Simulation summary

| formula | theory | gate voltage [V] | capacitance-equivalent thickness t_CET [nm] |
|---|---|---|---|
| CH3\|Si1Ge1\|H at −1.5% strain with 16×10¹² electrons per cm² | r²SCAN | 3.41 | 1.60 |